Computed values

With r2SCAN meta-GGA, we obtain for monoclinic Ni$_{2}$CoS$_{6}$ in P2$_{1}$/c, No. 14 a cell volume V (Z = 4) of 536.8 Å³.
With vdW-DF-cx, we obtain for Ti3MoSi2 in P-3m1 a cell volume V of 87.56 Å³ and a number of atoms in the cell of 6.
Calculations on monoclinic KNaMnSb in P2$_{1}$/m, No. 11 with DFT (PBE) yield a cell volume V (Z = 2) of 259.2 Å³.
Calculations on tetragonal K$_{2}$PdH$_{4}$ in I4/mmm, No. 139 with DFT (PBEsol) yield a cell volume V of 254.6 Å³ and a number of formula units Z of 2.
Calculations on monoclinic CuAgAsO$_{3}$ in Pc, No. 7 with DFT (PBEsol) yield a cell volume V of 296.5 Å³ and a number of formula units Z of 4.
With PET-OMAD-S (machine-learned potential), we obtain for rhombohedral AuSbTeSe in R3m, No. 160 a cell volume V (hexagonal axes) of 290.7 Å³ and a number of atoms in the cell of 12.
Calculations on Rh2Bi2SeS in P21 with DFT (PBEsol) yield a cell volume V (12 atoms) of 238.5 Å³ and a volume per atom of 19.87 Å³.
Calculations on delafossite PdCoO$_{2}$ with HSE06 hybrid DFT yield a cell volume V (hexagonal axes) of 121.8 Å³, a number of atoms in the cell of 12 and a volume per atom of 10.15 Å³.